{"compound": "cubic ordered GaSb0.25As0.75", "space_group": "P-43m", "system": "arsenic antisite on the gallium site", "method": "r2SCAN+rVV10 with HSE06 band edges", "remark": "further charges may be stable", "no. of unpaired electrons for defect charge +2": 0.00, "no. of unpaired electrons for defect charge +1": 1, "no. of unpaired electrons for defect charge 0": 0.00}
{"compound": "Bi2Mo3O12", "space_group": "P21/c", "system": "O vacancy, site 4e at 0.3 0.03 0.91", "method": "r2SCAN with HSE06 band edges", "remark": "further charges may be stable", "no. of unpaired electrons for defect charge +2": 0.00, "no. of unpaired electrons for defect charge +1": 1}
{"compound": "15R-ZnS", "space_group": "R3m", "system": "indium-for-zinc substitution, position 3a, x/a = 0, y/b = 0, z/c = 0.4", "method": "r2SCAN with HSE06 band edges", "no. of unpaired electrons for defect charge +1": 0.00, "no. of unpaired electrons for defect charge 0": 1, "no. of unpaired electrons for defect charge -1": 0.00}
{"compound": "cadmium telluride (CdTe)", "system": "copper-for-cadmium substitution", "method": "r2SCAN+rVV10 with HSE06 band edges", "remark": "further charges may be stable", "no. of unpaired electrons for defect charge 0": 1, "no. of unpaired electrons for defect charge -1": 0.00}
{"compound": "ζ-Nb2O5", "system": "carbon-for-niobium substitution", "method": "r2SCAN with HSE06 band edges", "no. of unpaired electrons for defect charge +3": 2, "no. of unpaired electrons for defect charge -1": 0.00}
{"compound": "aluminum nitride (AlN)", "system": "carbon-for-nitrogen substitution", "method": "r2SCAN with HSE06 band edges", "no. of unpaired electrons for defect charge +3": 0.00, "no. of unpaired electrons for defect charge +1": 2, "no. of unpaired electrons for defect charge 0": 1, "no. of unpaired electrons for defect charge -1": 0.00}
{"compound": "triclinic strontium gallium oxide (Sr3Ga4O9)", "space_group": "P-1", "system": "fluorine-for-oxygen substitution, Wyck. 2i, x/a = 0.29, y/b = 0.24, z/c = 0.2", "method": "r2SCAN with HSE06 band edges", "no. of unpaired electrons for defect charge +1": 0.00, "no. of unpaired electrons for defect charge 0": 1, "no. of unpaired electrons for defect charge -1": 0.00}
{"compound": "brookite TiO2", "system": "hydrogen interstitial", "method": "r2SCAN with HSE06 band edges", "remark": "further charges may be stable", "no. of unpaired electrons for defect charge +1": 0.00, "no. of unpaired electrons for defect charge 0": 1}
{"compound": "triclinic C13H20N2O", "space_group": "P-1", "system": "chlorine-for-oxygen substitution", "method": "r2SCAN+rVV10 with HSE06 band edges", "no. of unpaired electrons for defect charge +1": 0.00, "no. of unpaired electrons for defect charge 0": 1, "no. of unpaired electrons for defect charge -1": 0.00}
{"compound": "monoclinic Cu2SiS3", "space_group": "Cc", "system": "Ni on Cu's site, site 4a at 0 0.25 0.5", "method": "r2SCAN with HSE06 band edges", "no. of unpaired electrons for defect charge +1": 2, "no. of unpaired electrons for defect charge 0": 1, "no. of unpaired electrons for defect charge -1": 0.00}
{"compound": "orthorhombic GeSe2", "space_group": "Fdd2", "system": "vacancy on the germanium sublattice, position 8a, x/a = 0, y/b = 0, z/c = 0", "method": "r2SCAN+rVV10 with HSE06 band edges", "remark": "further charges may be stable; From another starting structure this defect rearranged the whole cell, so a lower form exists, its energies are upper limits, and its levels may be wrong", "no. of unpaired electrons for defect charge +2": 0.00, "no. of unpaired electrons for defect charge +1": 1, "no. of unpaired electrons for defect charge 0": 0.00, "no. of unpaired electrons for defect charge -2": 0.00}
{"compound": "tetragonal Li2SrGeS4", "space_group": "I-42m", "system": "germanium antisite on the lithium site", "method": "r2SCAN with HSE06 band edges", "remark": "further charges may be stable", "no. of unpaired electrons for defect charge +3": 0.00, "no. of unpaired electrons for defect charge +1": 0.00, "no. of unpaired electrons for defect charge 0": 1, "no. of unpaired electrons for defect charge -1": 0.00}
{"compound": "scheelite-type YVO4", "space_group": "I41/a", "system": "V vacancy", "method": "r2SCAN with HSE06 band edges", "no. of unpaired electrons for defect charge +2": 1, "no. of unpaired electrons for defect charge +1": 0.00, "no. of unpaired electrons for defect charge 0": 1, "no. of unpaired electrons for defect charge -1": 0.00, "no. of unpaired electrons for defect charge -2": 1}
{"compound": "tetragonal tantalum cobalt arsenide (Ta4Co5As5)", "space_group": "I-4", "system": "oxygen-for-arsenic substitution, Wyckoff position 2c at (0, 0.5, 0.25)", "method": "r2SCAN with HSE06 band edges", "no. of unpaired electrons for defect charge +1": 0.00, "no. of unpaired electrons for defect charge 0": 1, "no. of unpaired electrons for defect charge -1": 0.00, "no. of unpaired electrons for defect charge -2": 1}
{"compound": "hexagonal yttrium fluoride (YF3)", "space_group": "P63/m", "system": "fluorine self-interstitial", "method": "r2SCAN with HSE06 band edges", "no. of unpaired electrons for defect charge +1": 0.00, "no. of unpaired electrons for defect charge 0": 1, "no. of unpaired electrons for defect charge -1": 0.00}
{"compound": "brannerite-type ZnV2O6", "system": "zinc antisite on the vanadium site", "method": "r2SCAN with HSE06 band edges", "no. of unpaired electrons for defect charge 0": 1, "no. of unpaired electrons for defect charge -1": 0.00, "no. of unpaired electrons for defect charge -2": 1, "no. of unpaired electrons for defect charge -3": 0.00}
{"compound": "Sr2ZrO4", "space_group": "Pbam", "system": "La on Sr's site", "method": "r2SCAN with HSE06 band edges", "remark": "further charges may be stable", "no. of unpaired electrons for defect charge +1": 0.00, "no. of unpaired electrons for defect charge 0": 1}
{"compound": "orthorhombic gallium sulfide (Ga2S3)", "space_group": "Imm2", "system": "vacancy on the sulfur sublattice, position 2a, x/a = 0, y/b = 0, z/c = 0.24", "method": "r2SCAN with HSE06 band edges", "no. of unpaired electrons for defect charge +2": 0.00, "no. of unpaired electrons for defect charge 0": 0.00, "no. of unpaired electrons for defect charge -1": 1, "no. of unpaired electrons for defect charge -2": 0.00}
{"compound": "monoclinic copper zirconium telluride (Cu2ZrTe3)", "space_group": "C2/m", "system": "vanadium-for-zirconium substitution", "method": "r2SCAN+rVV10 with HSE06 band edges", "remark": "further charges may be stable", "no. of unpaired electrons for defect charge 0": 1, "no. of unpaired electrons for defect charge -1": 2}
{"compound": "triclinic aluminum vanadium oxide (AlVO4)", "space_group": "P-1", "system": "silicon-for-vanadium substitution, Wyck. 2i, x/a = 0.2, y/b = 0.1, z/c = 0.84", "method": "r2SCAN with HSE06 band edges", "remark": "further charges may be stable", "no. of unpaired electrons for defect charge 0": 1, "no. of unpaired electrons for defect charge -1": 0.00}
{"compound": "trigonal ordered MoSe0.5S1.5", "space_group": "P3m1", "system": "vacancy on the molybdenum sublattice, 1b site (1/3, 2/3, 0.49)", "method": "r2SCAN+rVV10 with HSE06 band edges", "no. of unpaired electrons for defect charge +1": 1}
{"compound": "tetragonal magnesium beryllium tin arsenide (MgBeSn2As4)", "space_group": "I-4", "system": "vacancy on the magnesium sublattice", "method": "r2SCAN+rVV10 with HSE06 band edges", "no. of unpaired electrons for defect charge +2": 0.00, "no. of unpaired electrons for defect charge +1": 1, "no. of unpaired electrons for defect charge 0": 0.00, "no. of unpaired electrons for defect charge -2": 0.00}
{"compound": "defect chalcopyrite ZnAl2Te4", "system": "tellurium antisite on the aluminum site, site 2b, x/a = 0, y/b = 0, z/c = 0.5", "method": "r2SCAN+rVV10 with HSE06 band edges", "remark": "further charges may be stable", "no. of unpaired electrons for defect charge +1": 0.00, "no. of unpaired electrons for defect charge 0": 1, "no. of unpaired electrons for defect charge -1": 0.00, "no. of unpaired electrons for defect charge -3": 0.00}
{"compound": "monoclinic gallium aluminum phosphide (GaAl2P3)", "space_group": "Cc", "system": "vacancy on the aluminum sublattice, position 4a, x/a = 0.5, y/b = 0.08, z/c = 0.5", "method": "r2SCAN with HSE06 band edges", "remark": "further charges may be stable", "no. of unpaired electrons for defect charge +1": 0.00}
{"compound": "orthorhombic magnesium tantalum oxide (MgTa2O6)", "space_group": "Pbcn", "system": "aluminum-for-magnesium substitution", "method": "r2SCAN with HSE06 band edges", "remark": "further charges may be stable", "no. of unpaired electrons for defect charge +1": 0.00, "no. of unpaired electrons for defect charge 0": 1}
{"compound": "monoclinic SnHPO4", "space_group": "P21/c", "system": "nitrogen-for-oxygen substitution, on the 4e position, fractional coordinates 0.49, 0.08, 0.77", "method": "r2SCAN+rVV10 with HSE06 band edges", "remark": "further charges may be stable", "no. of unpaired electrons for defect charge 0": 1, "no. of unpaired electrons for defect charge -1": 0.00}
{"compound": "monoclinic Ga2TeS2", "space_group": "Cc", "system": "vacancy on the gallium sublattice, position 4a, x/a = 0, y/b = 0.07, z/c = 0", "method": "r2SCAN+rVV10 with HSE06 band edges", "remark": "further charges may be stable", "no. of unpaired electrons for defect charge +1": 0.00, "no. of unpaired electrons for defect charge 0": 1, "no. of unpaired electrons for defect charge -1": 0.00, "no. of unpaired electrons for defect charge -2": 1, "no. of unpaired electrons for defect charge -3": 0.00}
{"compound": "scheelite LaNbO4", "system": "magnesium-for-lanthanum substitution", "method": "r2SCAN with HSE06 band edges", "no. of unpaired electrons for defect charge +2": 1, "no. of unpaired electrons for defect charge +1": 0.00, "no. of unpaired electrons for defect charge -1": 0.00}
{"compound": "cubic dysprosium oxide (Dy2O3)", "space_group": "Ia-3", "system": "tungsten interstitial", "method": "r2SCAN with HSE06 band edges", "remark": "further charges may be stable", "no. of unpaired electrons for defect charge +6": 0.00, "no. of unpaired electrons for defect charge +5": 1, "no. of unpaired electrons for defect charge +4": 2, "no. of unpaired electrons for defect charge +3": 3, "no. of unpaired electrons for defect charge +2": 2, "no. of unpaired electrons for defect charge +1": 1}
{"compound": "Y3AlO6", "space_group": "Cmc21", "system": "interstitial Y", "method": "r2SCAN with HSE06 band edges", "no. of unpaired electrons for defect charge +3": 0.00, "no. of unpaired electrons for defect charge +2": 1, "no. of unpaired electrons for defect charge +1": 2, "no. of unpaired electrons for defect charge 0": 1}
{"compound": "orthorhombic barium strontium oxide (BaSr2O3)", "space_group": "Immm", "system": "vacancy on the strontium sublattice", "method": "r2SCAN with HSE06 band edges", "remark": "further charges may be stable", "no. of unpaired electrons for defect charge -1": 1, "no. of unpaired electrons for defect charge -2": 0.00}
{"compound": "SrB2S4", "space_group": "P21/c", "system": "interstitial Sr", "method": "r2SCAN with HSE06 band edges", "remark": "further charges may be stable", "no. of unpaired electrons for defect charge +2": 0.00, "no. of unpaired electrons for defect charge +1": 1, "no. of unpaired electrons for defect charge 0": 2}